rhombohedral OsLa3 (space group #167); r2SCAN; atomic volume 35.5 Å3/atom
orthorhombic Rh5Si2B (space group #55); r2SCAN; atomic volume 12.5 Å3/atom